Crystal	Symmetry	Method	Result
HgAu2GeTe2S2	C2	GGA-PBEsol	unit-cell volume (16 atoms) 416.4 Å³; volume per atom 26.02 Å³
In2S3	Cm	GGA-PBEsol	unit-cell volume 562.4 Å³; number of formula units Z 4
CoVSe4	Cmmm	BLYP	unit-cell volume (Z = 2) 259.4 Å³
Mo2Fe3Co	P63/mmc	r²SCAN	unit-cell volume (Z = 2) 154.0 Å³
wurtzite HgTe	P63mc	PET-MAD-S 1.6+D3(BJ) (machine-learned potential)	unit-cell volume (Z = 2) 139.7 Å³
antiperovskite AlY3C	-	HSE06	unit-cell volume 116.3 Å³; number of atoms in the cell 5
NaClF2	P63/mmc	LDA	unit-cell volume 123.6 Å³; number of formula units Z 2; volume per atom 15.45 Å³
Ga5P2As3	I-4m2	MACE-MPA-0 (machine-learned potential)	unit-cell volume 449.8 Å³; number of formula units Z 2
MgNb2O5	Cmcm	r²SCAN	unit-cell volume (Z = 4) 451.4 Å³
TiMoWC3	P-6	rev-vdW-DF2	unit-cell volume 63.05 Å³; number of formula units Z 1
cotunnite-type CaH2	-	r2SCAN+D4	unit-cell volume 140.0 Å³; number of formula units Z 4
In2MgGeN4	I-42m	PET-OMat-S (machine-learned potential)	unit-cell volume 224.4 Å³; number of formula units Z 2; volume per atom 14.02 Å³
TaScO4	Pnc2	r²SCAN	unit-cell volume 140.7 Å³; number of formula units Z 2; volume per atom 11.73 Å³
Nb2Mo3Te10	C2/m	r2SCAN+D4	unit-cell volume (Z = 2) 788.4 Å³
Y2Sc4InGaC2	I4/mmm	HSE06	unit-cell volume 398.8 Å³; number of formula units Z 2
ordered Ge0.5Si0.5O2	F-43m	r²SCAN	unit-cell volume (24 atoms) 455.7 Å³